Simulation summary

r2SCAN, of the electrons alone, at long wavelengths predicts that NaLiBeF4 (Pnma) has a n$_{max}$ − n$_{min}$ of 0.010 and a refr. index of 1.343.

r2SCANh, of the electrons alone, at long wavelengths predicts that Bi$_{2}$Ti$_{2}$O$_{7}$ (P2$_{1}$, monoclinic) has a n$_{max}$ − n$_{min}$ of 0.048 and a refr. index of 2.403.

HSEsol, of the electrons alone, at long wavelengths predicts that SiB$_{4}$Se$_{4}$ (I$\bar{4}$, tetragonal) has a n$_{max}$ − n$_{min}$ of 0.044 and a refr. index of 2.871.

r2SCANh, of the electrons alone, at long wavelengths gives Sr$_{5}$Ta$_{4}$O$_{15}$ (P$\bar{3}$m1, trigonal) a n$_{max}$ − n$_{min}$ of 0.093 and a refr. index of 2.010.